First-principles data

[DFT (r2SCAN)] Sc4P3 in I-43d, #220: ε2 at 3 eV excluding the intraband (Drude) term = 11, ε2 at 5 eV excluding the intraband (Drude) term = 9.3
[DFT (r2SCAN)] Cu2HfTe2Se in C2/m, #12: frequency of the strongest IR mode = 173 cm^-1, maximum IR mode intensity = 162 km/mol, IR intensity summed over all modes = 565 km/mol, highest longitudinal-optic (LO) polar mode frequency = 222 cm^-1
[hybrid DFT (HSE06)] ordered In0.5Al0.5N in Pmc21, #26, N 1s core level: EB referred to the valence-band maximum (VBM) = 394.12 eV
[DFT (r2SCAN)] ZrTi2PtN in P4/mmm, #123: mean atomic volume = 14.8 Å³ per atom